{"formula": "Sn₃Pb₃Se₂Te₄", "sg": "Pm, monoclinic", "xc": "PET-OMat-S (machine-learned potential)", "unit cell volume (Z = 1) [Å³]": 394.4}
{"formula": "BaSrCaLaTe₄", "sg": "P2/m, monoclinic", "xc": "HSE", "volume of the conventional unit cell (8 atoms) [Å³]": 290.0}
{"formula": "RbNaS", "sg": "P6₃/mmc, hexagonal", "xc": "r2SCAN+rVV10", "unit cell volume [Å³]": 167.6, "number of atoms in the cell": 6}
{"formula": "manganese silicon nitride (MnSiN₂)", "sg": "Pna2₁, orthorhombic", "xc": "r²SCAN", "unit cell volume (16 atoms) [Å³]": 171.2, "volume per atom [Å³]": 10.70}
{"formula": "CaPtSi", "sg": "P6̄m2, hexagonal", "xc": "GGA-PBEsol", "volume of the unit cell [Å³]": 61.59, "number of formula units Z": 1}
{"formula": "Ga₄SbAs₃", "sg": "I4̄2m, tetragonal", "xc": "r2SCAN+rVV10", "unit cell volume [Å³]": 382.4, "number of formula units Z": 2}
{"formula": "Pb₂HfNbSe₆", "sg": "P4/mmm, tetragonal", "xc": "revTPSS", "unit cell volume [Å³]": 265.6, "number of formula units Z": 1}
{"formula": "In₄As₃P", "sg": "P4̄3m, cubic", "xc": "PET-OMAD-S (machine-learned potential)", "cell volume [Å³]": 220.2, "number of formula units Z": 1}
{"formula": "Pb6SSe2Te3", "sg": "C2", "xc": "GGA-PBE", "cell volume V (24 atoms) [Å³]": 778.5}
{"formula": "Zn₂TeS", "sg": "P1, triclinic", "xc": "r2SCAN+D3(BJ)", "conventional cell volume [Å³]": 293.1, "number of formula units Z": 3}
{"formula": "Hf₃CuZn₂", "sg": "P4/mmm, tetragonal", "xc": "r2SCAN+rVV10", "volume of the conventional unit cell (Z = 1) [Å³]": 102.8}
{"formula": "ThSe₂Cl₂", "sg": "C2/m, monoclinic", "xc": "rev-vdW-DF2", "cell volume V [Å³]": 581.7, "number of atoms in the cell": 20, "volume per atom [Å³]": 29.09}